When the point defect F_{S} in orthorhombic silver copper sulfide [Pnma, orthorhombic] (under the most favorable growth conditions for the defect) is calculated with r2SCAN with HSE06 band edges, the ΔEf(q = +1) with the Fermi energy at the VBM is 1.01 eV and the ΔEf(q = -1) with the Fermi energy at the VBM is 2.31 eV. When the point defect Zr_{Y} in orthorhombic strontium yttrium oxide [Pnma, orthorhombic] (4c site (0.08, 0.25, 0.89), most favorable growth conditions for this defect) is calculated with r2SCAN with HSE06 band edges (remark: further charges may be stable), the ΔEf(q = +1) with the Fermi energy at the VBM is -4.07 eV and the ΔEf(q = 0) with the Fermi energy at the VBM is 0.71 eV. We ran r2SCAN with HSE06 band edges on O vacancy in Ca3ZrSi2O9 [P21/c] (site 4e at 0.34 0.61 0.02, in the growth that favours it most) and found that its ΔEf(q = +2) with the Fermi energy at the VBM is -6.10 eV, its ΔEf(q = +1) with the Fermi energy at the VBM is -2.26 eV, its ΔEf(q = 0) with the Fermi energy at the VBM is 2.58 eV and its ΔEf(q = -1) with the Fermi energy at the VBM is 8.15 eV. We ran r2SCAN with HSE06 band edges on the point defect Scᵢ in monoclinic Sc₅YN₆ [C2/m, monoclinic] (under the most favorable growth conditions for the defect) (remark: further charges may be stable) and found that its ΔEf(q = +1) with the Fermi energy at the VBM is 4.38 eV and its ΔEf(q = 0) with the Fermi energy at the VBM is 5.34 eV. We ran r2SCAN+rVV10 with HSE06 band edges on the point defect N_{Te} in tetragonal Ga₃CuAs₂Te₂ [P4̄m2, tetragonal] (under the most favorable growth conditions for the defect) and found that its ΔEf(q = 0) with the Fermi energy at the VBM is 2.42 eV and its ΔEf(q = -1) with the Fermi energy at the VBM is 2.46 eV. When the point defect Sb_{Te} in trigonal indium tellurate [P321, trigonal] (1a site (0, 0, 0), most favorable growth conditions for the defect) is calculated with r2SCAN with HSE06 band edges (remark: further charges may be stable), the ΔEf(q = +1) with the Fermi energy at the VBM is 2.62 eV, the ΔEf(q = 0) with the Fermi energy at the VBM is 1.94 eV and the ΔEf(q = -1) with the Fermi energy at the VBM is 3.04 eV. When Cr on Si's site in BaSi4O9 [P321] (site 6g at 0.15 0.66 0.41, in the growth that favours it most) is calculated with r2SCAN with HSE06 band edges, the ΔEf(q = +2) with the Fermi energy at the VBM is -1.45 eV, the ΔEf(q = +1) with the Fermi energy at the VBM is -1.04 eV, the ΔEf(q = 0) with the Fermi energy at the VBM is 0.84 eV, the ΔEf(q = -1) with the Fermi energy at the VBM is 4.54 eV and the ΔEf(q = -2) with the Fermi energy at the VBM is 9.97 eV. When the point defect Zr_{Y} in spinel MgY₂S₄ (under the most favorable growth conditions for the defect) is calculated with r2SCAN with HSE06 band edges (remark: further charges may be stable), the ΔEf(q = +1) with the Fermi energy at the VBM is -2.00 eV, the ΔEf(q = 0) with the Fermi energy at the VBM is 0.22 eV and the ΔEf(q = -1) with the Fermi energy at the VBM is 3.61 eV. When the point defect Li_{Zn} in tetragonal SnZnCuAgSe₄ [I4̄, tetragonal] (under the most favorable growth conditions for the defect) is calculated with r2SCAN+rVV10 with HSE06 band edges, the ΔEf(q = 0) with the Fermi energy at the VBM is 0.67 eV and the ΔEf(q = -1) with the Fermi energy at the VBM is 0.70 eV. We ran r2SCAN with HSE06 band edges on the point defect Oᵢ in triclinic Ta₂Li₈O₉ [P1̄, triclinic] (under the most favorable growth conditions for the defect) and found that its ΔEf(q = +1) with the Fermi energy at the VBM is 1.05 eV, its ΔEf(q = 0) with the Fermi energy at the VBM is 2.50 eV, its ΔEf(q = -1) with the Fermi energy at the VBM is 4.07 eV and its ΔEf(q = -2) with the Fermi energy at the VBM is 6.63 eV. We ran r2SCAN+rVV10 with HSE06 band edges on F on Te's site in BiGaTe [Cm] (site 2a at 0.25 0 0.68, in the growth that favours it most) and found that its ΔEf(q = +1) with the Fermi energy at the VBM is 0.88 eV, its ΔEf(q = 0) with the Fermi energy at the VBM is 1.74 eV and its ΔEf(q = -1) with the Fermi energy at the VBM is 2.27 eV. We ran r2SCAN with HSE06 band edges on the point defect V_{Fe} in cubic iron diselenide [Pa3̄, cubic] (under the most favorable growth conditions for the defect) (remark: further charges may be stable) and found that its ΔEf(q = -2) with the Fermi energy at the VBM is 3.85 eV.